{"formula": "BaNiTeO6", "sg": "P312", "case": "at 300 K", "xc": "r²SCAN+U", "intragrain lattice thermal conductivity along a for a grain size of 100 nm [W/(m K)]": 7.9, "κL ∥ b (within one 100 nm grain) [W/(m K)]": 7.9, "grain-interior phonon thermal conductivity parallel to c at 100 nm grain size [W/(m K)]": 3.3}
{"formula": "SrAg2P4O12", "sg": "P4/nbm", "case": "at 300 K", "xc": "DFT (r2SCAN)", "intragrain lattice thermal conductivity along a for a grain size of 100 nm [W/(m K)]": 1.3, "κL ∥ b (within one 100 nm grain) [W/(m K)]": 1.3, "grain-interior phonon thermal conductivity parallel to c at 100 nm grain size [W/(m K)]": 1.4}
{"formula": "Ta2Co2GaSb", "sg": "I-42d", "case": "at 600 K", "xc": "DFT (r2SCAN)", "intragrain lattice thermal conductivity along a for a grain size of 100 nm [W/(m K)]": 5.4, "κL ∥ b (within one 100 nm grain) [W/(m K)]": 5.4, "grain-interior phonon thermal conductivity parallel to c at 100 nm grain size [W/(m K)]": 4.5}
{"formula": "GaAl2Sb3", "sg": "Cc", "case": "at 600 K", "xc": "r²SCAN+rVV10", "intragrain lattice thermal conductivity along a for a grain size of 100 nm [W/(m K)]": 5.4, "κL ∥ b (within one 100 nm grain) [W/(m K)]": 5.0, "grain-interior phonon thermal conductivity parallel to c at 100 nm grain size [W/(m K)]": 5.3}
{"formula": "Ca2HfO4", "sg": "Pbam", "case": "at 300 K", "xc": "DFT (r2SCAN)", "intragrain lattice thermal conductivity along a for a grain size of 100 nm [W/(m K)]": 4.2, "κL ∥ b (within one 100 nm grain) [W/(m K)]": 3.9, "grain-interior phonon thermal conductivity parallel to c at 100 nm grain size [W/(m K)]": 10}
{"formula": "FePdPt2O6", "sg": "Cmmm", "case": "at 600 K", "xc": "r²SCAN+U", "intragrain lattice thermal conductivity along a for a grain size of 100 nm [W/(m K)]": 7.0, "κL ∥ b (within one 100 nm grain) [W/(m K)]": 6.3, "grain-interior phonon thermal conductivity parallel to c at 100 nm grain size [W/(m K)]": 13}
{"formula": "silicon diselenide", "sg": "P21/c", "case": "at 300 K", "xc": "r²SCAN+rVV10", "intragrain lattice thermal conductivity along a for a grain size of 100 nm [W/(m K)]": 0.70, "κL ∥ b (within one 100 nm grain) [W/(m K)]": 2.1, "grain-interior phonon thermal conductivity parallel to c at 100 nm grain size [W/(m K)]": 3.0}
{"formula": "Sr3ScP3", "sg": "Pnma", "case": "at 300 K", "xc": "r²SCAN+rVV10", "intragrain lattice thermal conductivity along a for a grain size of 100 nm [W/(m K)]": 1.1, "κL ∥ b (within one 100 nm grain) [W/(m K)]": 2.5, "grain-interior phonon thermal conductivity parallel to c at 100 nm grain size [W/(m K)]": 1.4}
{"formula": "Sr3CaSe4", "sg": "Cmmm", "case": "at 600 K", "xc": "r²SCAN+rVV10", "intragrain lattice thermal conductivity along a for a grain size of 100 nm [W/(m K)]": 3.0, "κL ∥ b (within one 100 nm grain) [W/(m K)]": 2.8, "grain-interior phonon thermal conductivity parallel to c at 100 nm grain size [W/(m K)]": 3.3}
{"formula": "Ba3Ca2Si2N6", "sg": "C2/c", "case": "at 300 K", "xc": "DFT (r2SCAN)", "intragrain lattice thermal conductivity along a for a grain size of 100 nm [W/(m K)]": 2.1, "κL ∥ b (within one 100 nm grain) [W/(m K)]": 1.7, "grain-interior phonon thermal conductivity parallel to c at 100 nm grain size [W/(m K)]": 2.0}
{"formula": "Cu3TeS3Cl", "sg": "R3m", "case": "at 300 K", "xc": "DFT (r2SCAN)", "intragrain lattice thermal conductivity along a for a grain size of 100 nm [W/(m K)]": 1.1, "κL ∥ b (within one 100 nm grain) [W/(m K)]": 1.1, "grain-interior phonon thermal conductivity parallel to c at 100 nm grain size [W/(m K)]": 0.86}
{"formula": "NbV2O6", "sg": "P1", "case": "at 600 K", "xc": "r²SCAN+U", "intragrain lattice thermal conductivity along a for a grain size of 100 nm [W/(m K)]": 4.0, "κL ∥ b (within one 100 nm grain) [W/(m K)]": 3.2, "grain-interior phonon thermal conductivity parallel to c at 100 nm grain size [W/(m K)]": 3.7}
{"formula": "cobalt tantalate", "sg": "P42/mnm", "case": "at 300 K", "xc": "r²SCAN+U", "intragrain lattice thermal conductivity along a for a grain size of 100 nm [W/(m K)]": 4.9, "κL ∥ b (within one 100 nm grain) [W/(m K)]": 4.9, "grain-interior phonon thermal conductivity parallel to c at 100 nm grain size [W/(m K)]": 3.9}
{"formula": "Cs2Hg3Ge2S8", "sg": "P-1", "case": "at 300 K", "xc": "r²SCAN+rVV10", "intragrain lattice thermal conductivity along a for a grain size of 100 nm [W/(m K)]": 0.46, "κL ∥ b (within one 100 nm grain) [W/(m K)]": 0.37, "grain-interior phonon thermal conductivity parallel to c at 100 nm grain size [W/(m K)]": 0.34}
{"formula": "YHSe", "sg": "P-6m2", "case": "at 300 K", "xc": "DFT (r2SCAN)", "intragrain lattice thermal conductivity along a for a grain size of 100 nm [W/(m K)]": 15, "κL ∥ b (within one 100 nm grain) [W/(m K)]": 15, "grain-interior phonon thermal conductivity parallel to c at 100 nm grain size [W/(m K)]": 18}
{"formula": "Zn2ScSbO6", "sg": "R3", "case": "at 300 K", "xc": "DFT (r2SCAN)", "intragrain lattice thermal conductivity along a for a grain size of 100 nm [W/(m K)]": 3.2, "κL ∥ b (within one 100 nm grain) [W/(m K)]": 3.2, "grain-interior phonon thermal conductivity parallel to c at 100 nm grain size [W/(m K)]": 3.1}
{"formula": "Ca2TeO5", "sg": "C2/c", "case": "at 600 K", "xc": "DFT (r2SCAN)", "intragrain lattice thermal conductivity along a for a grain size of 100 nm [W/(m K)]": 2.1, "κL ∥ b (within one 100 nm grain) [W/(m K)]": 1.9, "grain-interior phonon thermal conductivity parallel to c at 100 nm grain size [W/(m K)]": 2.8}
{"formula": "Ba2FeO4", "sg": "P21/c", "case": "at 300 K", "xc": "r²SCAN+U", "intragrain lattice thermal conductivity along a for a grain size of 100 nm [W/(m K)]": 1.1, "κL ∥ b (within one 100 nm grain) [W/(m K)]": 1.1, "grain-interior phonon thermal conductivity parallel to c at 100 nm grain size [W/(m K)]": 1.0}
{"formula": "RbIn(SeO4)2", "sg": "R-3", "case": "at 300 K", "xc": "DFT (r2SCAN)", "grain-interior phonon thermal conductivity parallel to c at 100 nm grain size [W/(m K)]": 0.58}
{"formula": "Mg2AlCr3S8", "sg": "R-3m", "case": "at 300 K", "xc": "DFT (r2SCAN)", "intragrain lattice thermal conductivity along a for a grain size of 100 nm [W/(m K)]": 8.5, "κL ∥ b (within one 100 nm grain) [W/(m K)]": 8.5, "grain-interior phonon thermal conductivity parallel to c at 100 nm grain size [W/(m K)]": 7.6}
{"formula": "Mn2FeSbO6", "sg": "P21/c", "case": "at 600 K", "xc": "r²SCAN+U", "intragrain lattice thermal conductivity along a for a grain size of 100 nm [W/(m K)]": 1.8, "κL ∥ b (within one 100 nm grain) [W/(m K)]": 1.9, "grain-interior phonon thermal conductivity parallel to c at 100 nm grain size [W/(m K)]": 1.8}
{"formula": "LaAl3(BO3)4", "sg": "R32", "case": "at 300 K", "xc": "DFT (r2SCAN)", "intragrain lattice thermal conductivity along a for a grain size of 100 nm [W/(m K)]": 7.7, "κL ∥ b (within one 100 nm grain) [W/(m K)]": 7.7, "grain-interior phonon thermal conductivity parallel to c at 100 nm grain size [W/(m K)]": 6.8}
{"formula": "hafnium germanate", "sg": "I41/amd", "case": "at 600 K", "xc": "DFT (r2SCAN)", "intragrain lattice thermal conductivity along a for a grain size of 100 nm [W/(m K)]": 4.6, "κL ∥ b (within one 100 nm grain) [W/(m K)]": 4.6, "grain-interior phonon thermal conductivity parallel to c at 100 nm grain size [W/(m K)]": 5.3}
{"formula": "alpha-thorium silicate", "case": "at 300 K", "xc": "DFT (r2SCAN)", "intragrain lattice thermal conductivity along a for a grain size of 100 nm [W/(m K)]": 7.8, "κL ∥ b (within one 100 nm grain) [W/(m K)]": 7.8, "grain-interior phonon thermal conductivity parallel to c at 100 nm grain size [W/(m K)]": 9.1}
{"formula": "AuInS", "sg": "P21/c", "case": "at 600 K", "xc": "DFT (r2SCAN)", "intragrain lattice thermal conductivity along a for a grain size of 100 nm [W/(m K)]": 3.0, "κL ∥ b (within one 100 nm grain) [W/(m K)]": 2.8, "grain-interior phonon thermal conductivity parallel to c at 100 nm grain size [W/(m K)]": 1.2}
{"formula": "AgTiTeO6", "sg": "C2/c", "case": "at 300 K", "xc": "DFT (r2SCAN)", "intragrain lattice thermal conductivity along a for a grain size of 100 nm [W/(m K)]": 5.9, "κL ∥ b (within one 100 nm grain) [W/(m K)]": 4.7, "grain-interior phonon thermal conductivity parallel to c at 100 nm grain size [W/(m K)]": 2.6}
{"formula": "BaRhRuO6", "sg": "P312", "case": "at 600 K", "xc": "DFT (r2SCAN)", "intragrain lattice thermal conductivity along a for a grain size of 100 nm [W/(m K)]": 3.2, "κL ∥ b (within one 100 nm grain) [W/(m K)]": 3.2, "grain-interior phonon thermal conductivity parallel to c at 100 nm grain size [W/(m K)]": 1.2}
{"formula": "BaRuIrO6", "sg": "P312", "case": "at 600 K", "xc": "DFT (r2SCAN)", "intragrain lattice thermal conductivity along a for a grain size of 100 nm [W/(m K)]": 2.9, "κL ∥ b (within one 100 nm grain) [W/(m K)]": 2.9, "grain-interior phonon thermal conductivity parallel to c at 100 nm grain size [W/(m K)]": 1.1}
{"formula": "Sc3InS6", "sg": "R3", "case": "at 600 K", "xc": "DFT (r2SCAN)", "intragrain lattice thermal conductivity along a for a grain size of 100 nm [W/(m K)]": 1.2, "κL ∥ b (within one 100 nm grain) [W/(m K)]": 1.2, "grain-interior phonon thermal conductivity parallel to c at 100 nm grain size [W/(m K)]": 1.4}
{"formula": "Cu2ZnSiTeS3", "sg": "Cm", "case": "at 600 K", "xc": "DFT (r2SCAN)", "intragrain lattice thermal conductivity along a for a grain size of 100 nm [W/(m K)]": 1.6, "κL ∥ b (within one 100 nm grain) [W/(m K)]": 1.5, "grain-interior phonon thermal conductivity parallel to c at 100 nm grain size [W/(m K)]": 1.5}
{"formula": "Mg14NiVO16", "sg": "P4/mmm", "case": "at 600 K", "xc": "r²SCAN+U", "intragrain lattice thermal conductivity along a for a grain size of 100 nm [W/(m K)]": 8.6, "κL ∥ b (within one 100 nm grain) [W/(m K)]": 8.6, "grain-interior phonon thermal conductivity parallel to c at 100 nm grain size [W/(m K)]": 9.6}
{"formula": "Na3RuO4", "sg": "C2/m", "case": "at 600 K", "xc": "DFT (r2SCAN)", "intragrain lattice thermal conductivity along a for a grain size of 100 nm [W/(m K)]": 1.3, "κL ∥ b (within one 100 nm grain) [W/(m K)]": 1.1, "grain-interior phonon thermal conductivity parallel to c at 100 nm grain size [W/(m K)]": 1.3}